Calculated properties

PBEsol+SOC gives PdMnFe₂ (space group Cmmm, orthorhombic) (remark: not the ground state) a total magnetic moment of 8.16 μB per formula unit. DFT (r2SCAN) gives V₄La₂Li₃O₁₂ (space group P4₂/mmc, tetragonal) a magnetic moment of 0.00 μB per formula unit. optB88-vdW gives NiCo₃ (space group Pmmn, orthorhombic) a net moment of 5.44 μB/formula unit. r2SCAN+rVV10 gives NaPbOCl (space group P4/nmm) a net moment per formula unit of 0.00 μB. DFT (r2SCAN) predicts that OsU₂C₂ (space group I4/mmm, tetragonal) (remark: other calculations of this phase find no net moment) has a net magnetic moment of 1.94 μB per formula unit. r2SCAN+rVV10 gives lithium pentafluorooxotellurate(VI) (space group P1, triclinic) a magnetic moment of 0.00 μB/formula unit. r2SCAN+rVV10 predicts that In₂SbTe₅ (space group C2/m, monoclinic) has a net magnetisation of 0.00 μB per formula unit. r2SCAN+U predicts that GaTiO3 (space group Pca21) has a net magnetic moment of 0.00 μB per formula unit.